We ran r²SCAN on Yb2MgSi2 (P4/mbm) and found that its plasma frequency is 2.09 eV, its root-mean-square Fermi velocity is 1.52 ×10⁵ m/s, its ρ0λ product is 21.5 ×10⁻¹⁶ Ω m², its smallest principal plasma frequency is 1.82 eV, its largest principal value of ωp is 2.54 eV and its ρ × λ (best axis) is 14.0 ×10⁻¹⁶ Ω m².

When Sc2Ga3 (Cmcm) is calculated with r²SCAN, the average QTAIM atomic volume of Sc is 12.6 Å3 and the average QTAIM atomic volume of Ga is 22.1 Å3.

When CdI2-type MgI2 (P-3m1) is calculated with r2SCAN+rVV10, the interlayer slip barrier per unit area is 1.06 meV Å⁻² and the interlayer sliding barrier (at the harder gap if there are two) is 1.06 meV Å⁻².

When CoSc (Cmcm) (constrained to the YCo lattice) is calculated with MVS, the net magnetic moment μ is 0.32 Bohr magnetons per atom.

When Ba2CoMnAl2F14 (C2/c) is calculated with r2SCAN+U, the energy separation between the spin-up and spin-down valence band maxima is 0.94 eV and the absolute difference between majority- and minority-spin CBM energies is 1.62 eV.

We ran r²SCAN on La2Ni3PdSb4 (P-4m2) and found that its principal EFG component Vzz at the La site is -0.43 ×10²¹ V/m², its La quadrupolar asymmetry parameter ηQ is 0.19, its La NQCC (absolute value) is 2.13 MHz, its highest pure quadrupole resonance frequency of lanthanum is 0.456 MHz, its principal EFG component Vzz at the Pd site is -0.62 ×10²¹ V/m² and its Pd quadrupolar asymmetry parameter ηQ is 0.00.

We ran r2SCAN with HSE06 band edges on N on Se's site in Ag2BeGeSe4 (I-4) (in the growth that favours it most) and found that its defect formation energy at mid-gap is 2.22 eV.

When In on Cu's site in CuHg2InS4 (Pmn21) (in the growth that favours it most) is calculated with r2SCAN with HSE06 band edges (remark: further charges may be stable), the ΔEf(q = +2) with the Fermi energy at the VBM is -0.86 eV, the ΔEf(q = +1) with the Fermi energy at the VBM is -0.15 eV and the ΔEf(q = 0) with the Fermi energy at the VBM is 0.57 eV.

When NdTeO3Br (P4/nmm) is calculated with r2SCAN+rVV10 (remark: 4f levels left out), the E_hull is 102 meV atom⁻¹, the density ρ is 6.66 g/cc and the formation energy with SOC is -2.114 eV/atom.

When electron carriers in Cu2SiSe2S (Cmc21) is calculated with HSE06 + spin-orbit coupling, the S (600 K, doping 1e+18 cm⁻³) is -632 μV/K, the S (600 K, doping 1e+19 cm⁻³) is -435 μV/K, the S (600 K, doping 1e+20 cm⁻³) is -244 μV/K and the S (600 K, doping 1e+21 cm⁻³) is -88 μV/K.

When NaScSSe (P3m1) is calculated with HSE06 (remark: doubtful), the hole effective mass mh* harmonically averaged over directions is 0.460 mₑ.

When largely disordered Tl3Ta on amorphous HfO2 with 7 O/nm² between them is calculated with r²SCAN (remark: a learned potential made the glass; this method failed its lab check), the WF_eff is 4.643 eV.